DFT results

1. NbPdP2 (Pnma): DFT (r2SCAN) E above hull 27 meV atom⁻¹, cohesive energy (E$_{coh}$) 5.10 eV/atom, density of states at the Fermi level 0.22 per eV per atom, unrenormalised electronic heat capacity coefficient 2.08 mJ/(mol K²), mass density 7.23 g/cm3
2. monoclinic S$_2$Sc$_6$Se$_3$Zn (C2/m): DFT (r2SCAN) E above hull 45 meV atom⁻¹, cohesive energy (E$_{coh}$) 4.93 eV/atom, density of states at the Fermi level 0.37 per eV per atom, unrenormalised electronic heat capacity coefficient 10.4 mJ/(mol K²), mass density 4.52 g/cm3
3. orthorhombic GaIn$_2$Ir$_2$ (Ibam): DFT (r2SCAN) E above hull 89 meV atom⁻¹, cohesive energy (E$_{coh}$) 4.66 eV/atom, density of states at the Fermi level 0.37 per eV per atom, unrenormalised electronic heat capacity coefficient 4.30 mJ/(mol K²), mass density 12.56 g/cm3, formation energy with SOC -0.264 eV/atom
4. tetragonal Ag$_2$Ga$_2$La (P4/nmm): DFT (r2SCAN) E above hull 72 meV atom⁻¹, cohesive energy (E$_{coh}$) 3.49 eV/atom, density of states at the Fermi level 0.61 per eV per atom, unrenormalised electronic heat capacity coefficient 7.15 mJ/(mol K²), mass density 7.75 g/cm3
5. hexagonal Al$_3$Ba$_5$Ga$_2$Sn (P$\bar{6}$m2): DFT (r2SCAN) E above hull 0.0 meV atom⁻¹, cohesive energy (E$_{coh}$) 3.26 eV/atom, density of states at the Fermi level 0.23 per eV per atom, unrenormalised electronic heat capacity coefficient 5.9 mJ/(mol K²), mass density 4.90 g/cm3, formation energy with SOC -0.538 eV/atom
6. tetragonal CuNi$_9$Sc$_2$ (P4/mmm): DFT (r2SCAN) E above hull 67 meV atom⁻¹, cohesive energy (E$_{coh}$) 4.69 eV/atom, density of states at the Fermi level 0.84 per eV per atom, unrenormalised electronic heat capacity coefficient 23.8 mJ/(mol K²), mass density 7.97 g/cm3
7. rhombohedral Ni$_3$Se$_4$ (R$\bar{3}$m): r2SCAN+rVV10 E above hull 100 meV atom⁻¹, cohesive energy (E$_{coh}$) 3.93 eV/atom, density of states at the Fermi level 0.39 per eV per atom, unrenormalised electronic heat capacity coefficient 6.51 mJ/(mol K²), mass density 6.80 g/cm3 [expt.: Ni3Se4 (trüstedtite, Fd-3m): density 6.65 g/cm³]
8. tetragonal GaNb$_{14}$Ta (P4/mmm): DFT (r2SCAN) E above hull 31 meV atom⁻¹, cohesive energy (E$_{coh}$) 6.34 eV/atom, density of states at the Fermi level 1.25 per eV per atom, unrenormalised electronic heat capacity coefficient 47.0 mJ/(mol K²), mass density 9.00 g/cm3, formation energy with SOC -0.043 eV/atom
9. tetragonal CaIrLaSr$_2$ (P4/mmm): DFT (r2SCAN) E above hull 92 meV atom⁻¹, cohesive energy (E$_{coh}$) 3.59 eV/atom, density of states at the Fermi level 0.70 per eV per atom, unrenormalised electronic heat capacity coefficient 8.20 mJ/(mol K²), mass density 4.48 g/cm3, formation energy with SOC -0.221 eV/atom
10. orthorhombic Au$_8$Ga$_2$Zn$_3$ (Cmmm): DFT (r2SCAN) E above hull 52 meV atom⁻¹, cohesive energy (E$_{coh}$) 3.02 eV/atom, density of states at the Fermi level 0.28 per eV per atom, unrenormalised electronic heat capacity coefficient 8.5 mJ/(mol K²), mass density 13.7 g/cm3, formation energy with SOC -0.141 eV/atom
11. rhombohedral C$_2$NbSc$_2$ (R$\bar{3}$m): DFT (r2SCAN) E above hull 23 meV atom⁻¹, cohesive energy (E$_{coh}$) 6.64 eV/atom, density of states at the Fermi level 0.39 per eV per atom, unrenormalised electronic heat capacity coefficient 4.55 mJ/(mol K²), mass density 4.66 g/cm3
12. Ti2MoAu (P4/mmm): DFT (r2SCAN) E above hull 0.0 meV atom⁻¹, cohesive energy (E$_{coh}$) 4.98 eV/atom, density of states at the Fermi level 0.79 per eV per atom, unrenormalised electronic heat capacity coefficient 7.44 mJ/(mol K²), mass density 9.94 g/cm3, formation energy with SOC -0.393 eV/atom
13. tetragonal CMgMnRh$_2$ (P4/mmm): DFT (r2SCAN) E above hull 80 meV atom⁻¹, cohesive energy (E$_{coh}$) 4.98 eV/atom, density of states at the Fermi level 0.44 per eV per atom, unrenormalised electronic heat capacity coefficient 5.15 mJ/(mol K²), mass density 7.56 g/cm3
14. La6C2O2N (C2/m): DFT (r2SCAN) E above hull 36 meV atom⁻¹, cohesive energy (E$_{coh}$) 5.99 eV/atom, density of states at the Fermi level 0.33 per eV per atom, unrenormalised electronic heat capacity coefficient 8.6 mJ/(mol K²), mass density 6.59 g/cm3
15. cubic GaS$_4$Sc$_2$ (Fd$\bar{3}$m): DFT (r2SCAN) E above hull 65 meV atom⁻¹, cohesive energy (E$_{coh}$) 4.97 eV/atom, density of states at the Fermi level 0.27 per eV per atom, unrenormalised electronic heat capacity coefficient 4.48 mJ/(mol K²), mass density 3.33 g/cm3
16. tetragonal AuCuPSr (P4/nmm): DFT (r2SCAN) E above hull 96 meV atom⁻¹, cohesive energy (E$_{coh}$) 3.82 eV/atom, density of states at the Fermi level 0.38 per eV per atom, unrenormalised electronic heat capacity coefficient 3.60 mJ/(mol K²), mass density 7.65 g/cm3, formation energy with SOC -0.690 eV/atom
17. tetragonal CmSi$_2$ (I4$_1$/amd): DFT (r2SCAN) E above hull 16 meV atom⁻¹, cohesive energy (E$_{coh}$) 4.92 eV/atom, density of states at the Fermi level 0.44 per eV per atom, unrenormalised electronic heat capacity coefficient 1.24 ×10⁻⁴ k_B/K per atom, mass density 8.66 g/cm3, total magnetic moment 0.00 μB per formula unit
18. monoclinic Al$_5$NbZr$_6$ (P2/m): DFT (r2SCAN) E above hull 89 meV atom⁻¹, cohesive energy (E$_{coh}$) 5.28 eV/atom, density of states at the Fermi level 0.69 per eV per atom, unrenormalised electronic heat capacity coefficient 19.6 mJ/(mol K²), mass density 5.51 g/cm3
19. monoclinic Ca$_4$Ga$_2$Sn$_5$ (P2/m): DFT (r2SCAN) E above hull 125 meV atom⁻¹, cohesive energy (E$_{coh}$) 3.24 eV/atom, density of states at the Fermi level 0.39 per eV per atom, unrenormalised electronic heat capacity coefficient 10.2 mJ/(mol K²), mass density 5.25 g/cm3, formation energy with SOC -0.486 eV/atom
20. tetragonal CoFe$_3$La$_2$Si$_4$ (P$\bar{4}$m2): DFT (r2SCAN) E above hull 38 meV atom⁻¹, cohesive energy (E$_{coh}$) 5.04 eV/atom, density of states at the Fermi level 0.50 per eV per atom, unrenormalised electronic heat capacity coefficient 11.8 mJ/(mol K²), mass density 6.07 g/cm3
21. hexagonal Al$_3$Mg$_2$Ru (P6$_3$/mmc): DFT (r2SCAN) E above hull 83 meV atom⁻¹, cohesive energy (E$_{coh}$) 3.73 eV/atom, density of states at the Fermi level 0.58 per eV per atom, unrenormalised electronic heat capacity coefficient 8.22 mJ/(mol K²), mass density 3.82 g/cm3
22. hexagonal AsBiY$_2$ (P6$_3$/mmc): r2SCAN+rVV10 E above hull 48 meV atom⁻¹, cohesive energy (E$_{coh}$) 5.01 eV/atom, density of states at the Fermi level 0.17 per eV per atom, unrenormalised electronic heat capacity coefficient 1.56 mJ/(mol K²), mass density 6.88 g/cm3, formation energy with SOC -1.434 eV/atom
23. Cu9ZnGa2 (P4/mmm): DFT (r2SCAN) E above hull 8 meV atom⁻¹, cohesive energy (E$_{coh}$) 3.60 eV/atom, density of states at the Fermi level 0.28 per eV per atom, unrenormalised electronic heat capacity coefficient 7.8 mJ/(mol K²), mass density 8.91 g/cm3
24. tetragonal Al$_2$HfZn (P4/mmm): DFT (r2SCAN) E above hull 0.0 meV atom⁻¹, cohesive energy (E$_{coh}$) 4.18 eV/atom, density of states at the Fermi level 0.24 per eV per atom, unrenormalised electronic heat capacity coefficient 2.24 mJ/(mol K²), mass density 7.56 g/cm3, formation energy with SOC -0.423 eV/atom